First-principles data

1. ZrCo3B [Pm-3m]: r2SCAN (remark: doubtful; without LO-TO splitting) top optical phonon 675 cm⁻¹
2. ordered Mg0.75Zn0.25Se [P-43m]: AM05 (remark: without LO-TO splitting) top optical phonon 302 cm⁻¹
3. Ni-Ir compound Ni2Ir [C2/m]: r2SCAN with spin–orbit coupling magnetic anisotropy constant 5.37 MJ/m³, magnetic anisotropy energy 0.40 meV per magnetic atom, magnetic hardness parameter 3.78, bound on the energy product 94 kJ/m³, spin magnetisation 0.69 T
4. actinium silicide (AcSi2) [P6/mmm]: r2SCAN+rVV10 net moment 0.00 μB per atom